DFT results

Within r2SCAN+U and HSE06, CaCo3(P2O7)2 [P21/c] is found to have a static dielectric constant of 8.
LiTa2SbO8 [Cmmm] was studied in r2SCAN meta-GGA, where its quadrupole coupling size (Ta) equals 2027 MHz, its highest NQR line (Ta) equals 398 MHz, its field gradient Vzz (Sb) equals 12.6 ×10²¹ V/m², its field gradient's asymmetry (Sb) equals 0.06, its quadrupole coupling size (Sb) equals 165 MHz and its highest NQR line (Sb) equals 49.5 MHz.
WOF4 [I4] was studied in r2SCAN+rVV10, where its bulk modulus equals 24 GPa.
Sr2CdI6 [P-31m] was studied in DFT-LDA, where its elastic constant C33 equals 18.84 GPa, its elastic constant C44 equals 4.06 GPa, its highest zone-centre vibration of the computed cell equals 144.7 cm⁻¹ and its Poisson's ratio (Hill average) equals 0.309.
Within HSE06 with r2SCAN's spin-orbit shift, a vertical phosphorene/PtTe$_2$ heterostructure of monolayers is found to have a computed lower sheet's gap of 0.646 eV and a computed upper sheet's gap of 1.55 eV.
Within r2SCAN meta-GGA, CaMg6ZnO8 [P4/mmm] is found to have a quadrupole coupling size (Zn) of 16.8 MHz and a highest NQR line (Zn) of 5.03 MHz.
Ba2AgCuTe2F2 [P-4m2] (at 1 GPa) was studied in M06-2X, where its computed band gap equals 5.1 eV.
Within r2SCAN meta-GGA, BaMgAu$_2$Ga [I$\bar{4}$m2, No. 119] is found to have a computed band gap of 0.0 eV.
Within r2SCAN meta-GGA, phase III anhydrous sodium sulfate is found to have an energy above hull of 0.0 meV/atom, a cohesive energy of 4.32 eV/atom and a density of 2.74 g/cm³. Measurements on Na2SO4 (Cmcm) find a density of 2.696 g/cm³ (III (orthorhombic)). Measurements on Na2SO4 (Fddd) find a cohesive energy of 2877.2 kJ/mol (enthalpy of atomisation at 298.15 K).
rhodium sulphate [R$\bar{3}$, No. 148] was studied in r2SCAN + SOC (remark: The holes are so heavy that they may hop rather than move in bands, which the calculation assumes), where its undoped Seebeck coefficient (900 K) equals -505 μV/K.
Mn2Au2Te [P4/nmm] was studied in r2SCAN+rVV10, where its density equals 9.68 g/cm³, its energy above competing phases equals 36 meV/atom, its cohesive energy equals 3.78 eV/atom and its states at Fermi level equals 0.19 per eV per atom.
ScGa2 [Imma] (spin-orbit: if heavy) was studied in phonons alone in r2SCAN, at 300 K, where its phonon-limited resistivity at 300 K in r2SCAN, with any correction for spin-orbit coupling equals 26.26 μΩ cm and its mean free path of electrons at 300 K in r2SCAN, with any correction for spin-orbit coupling equals 5.6 nm.